Calculated properties

Task: estimate the r2SCAN result for CaNi₆Sn₆ [No. 71].
Answer: volume-normalized absorption cross section of a small nanosphere in water (400–700 nm) 13 μm²/μm³ and volume-normalized absorption cross section of a small nanosphere in water (700–1350 nm) 6.0 μm²/μm³

Task: estimate the r²SCAN + spin-orbit coupling result for bismuth platinate [No. 227] (remark: The undoped crystal's own electrons and holes change the coefficient by 10 μV/K or more up to 10¹⁸ per cm³ at 600 K and up to 10¹⁹ at 900 K, and the second set's often at heavier doping and lower temperature too. Those values hang on the gap, and on giving electrons and holes the same relaxation time. r2SCAN usually makes a gap too narrow. HSE06 gives these bands a gap of 1.83 eV).
Answer: electrical conductivity per relaxation time σ/τ of the undoped material at 600 K 0.0065 ×10¹⁸ per Ω m s and electrical conductivity per relaxation time σ/τ of the undoped material at 900 K 0.13 ×10¹⁸ per Ω m s